First-principles data

We ran r²SCAN with HSE06 band edges on Sb on Sn's site in BeZnSn2As4 [I-4] (site 2d at 0 0.5 0.75, in the growth that favours it most) and found that its formation energy in the +1 charge state with the Fermi level at the valence band maximum is 0.16 eV and its formation energy in the 0 charge state with the Fermi level at the valence band maximum is 1.04 eV.
We ran r²SCAN with HSE06 band edges on As on Si's site in BaRh2Si9 [C2/c] (site 4e at 0 0.75 0.25, in the growth that favours it most) (remark: further charges may be stable) and found that its formation energy in the +1 charge state with the Fermi level at the valence band maximum is 0.77 eV and its formation energy in the 0 charge state with the Fermi level at the valence band maximum is 1.10 eV.
We ran r²SCAN with HSE06 band edges on oxygen-site nitrogen (NO) in Ba3Sc4O9 [R-3m, No. 166] (site 18h at 0.16 0.84 0.78, in the growth that favours it most) and found that its formation energy in the 0 charge state with the Fermi level at the valence band maximum is 2.13 eV and its formation energy in the -1 charge state with the Fermi level at the valence band maximum is 4.05 eV.
When Ba on Mg's site in CaAl2Si2-type BaMg2As2 [P-3m1] (in the growth that favours it most) is calculated with r²SCAN+rVV10 with HSE06 band edges, the formation energy in the +1 charge state with the Fermi level at the valence band maximum is 1.96 eV and the formation energy in the 0 charge state with the Fermi level at the valence band maximum is 1.70 eV.
We ran r²SCAN with HSE06 band edges on Cl on O's site in SrV2O6 [C2/m] (site 4i at 0.32 0 0.85, in the growth that favours it most) (remark: further charges may be stable; The perfect crystal gains by a distortion that a defect or a carrier set off in another calculation, so it is probably unstable at 0 K, and these numbers are for the undistorted form) and found that its formation energy in the +1 charge state with the Fermi level at the valence band maximum is -1.68 eV and its formation energy in the 0 charge state with the Fermi level at the valence band maximum is 0.84 eV.
We ran r²SCAN with HSE06 band edges on Al on Sn's site in tetragonal SrSnO3 [I4/mcm] (in the growth that favours it most) (remark: further charges may be stable) and found that its formation energy in the -1 charge state with the Fermi level at the valence band maximum is 2.73 eV.
We ran r²SCAN with HSE06 band edges on a zinc monovacancy (VZn) in Ruddlesden-Popper K3Zn2F7 (in the growth that favours it most) (remark: further charges may be stable) and found that its formation energy in the -1 charge state with the Fermi level at the valence band maximum is 2.98 eV and its formation energy in the -2 charge state with the Fermi level at the valence band maximum is 5.26 eV.
When P on In's site in In2AsP [P-4m2] (in the growth that favours it most) is calculated with r²SCAN+rVV10 with HSE06 band edges, the formation energy in the +2 charge state with the Fermi level at the valence band maximum is 0.53 eV, the formation energy in the +1 charge state with the Fermi level at the valence band maximum is 1.17 eV, the formation energy in the 0 charge state with the Fermi level at the valence band maximum is 1.98 eV and the formation energy in the -1 charge state with the Fermi level at the valence band maximum is 3.46 eV.
We ran r²SCAN with HSE06 band edges on a native zinc interstitial (Zn_i) in alpha-ZnP2O6 (in the growth that favours it most) (remark: further charges may be stable) and found that its formation energy in the +2 charge state with the Fermi level at the valence band maximum is -5.51 eV and its formation energy in the 0 charge state with the Fermi level at the valence band maximum is 4.78 eV.
When N on O's site in La6MoO12 [R-3] (site 18f at 0.04 0.18 0.89, in the growth that favours it most) is calculated with r²SCAN with HSE06 band edges, the formation energy in the +3 charge state with the Fermi level at the valence band maximum is -1.81 eV, the formation energy in the +2 charge state with the Fermi level at the valence band maximum is -0.89 eV and the formation energy in the -1 charge state with the Fermi level at the valence band maximum is 3.95 eV.
When antimony-site nitrogen (NSb) in wurtzite GaSb (in the growth that favours it most) is calculated with r²SCAN+rVV10 with HSE06 band edges, the formation energy in the 0 charge state with the Fermi level at the valence band maximum is 2.45 eV.
We ran r²SCAN with HSE06 band edges on silicon-site phosphorus (PSi) in hexagonal WSi2 [P6222, No. 180] (in the growth that favours it most) (remark: further charges may be stable) and found that its formation energy in the +1 charge state with the Fermi level at the valence band maximum is 1.25 eV and its formation energy in the 0 charge state with the Fermi level at the valence band maximum is 1.68 eV.